According to GGA-PBEsol, face-centered cubic Al has a bulk modulus B0 of 83 GPa. In experiments on Al (Fm-3m), the bulk modulus is 75.2 GPa (isothermal).
At the PET-OMat-S (machine-learned potential) level, ordered W0.5Mo0.5Sb in P-6m2, hexagonal shows a bulk modulus B0 of 145 GPa.
According to GGA-PBEsol, zinc-blende GaSb ((001)-plane biaxial strain: +1%) has a lowest zone-center optical phonon frequency (negative if imaginary) of 216.8 cm^-1.
According to DFT-LDA, a sheet of HfTe2 in P-3m1 (3 layers) has an energy of cleavage of 0.37 J/m^2.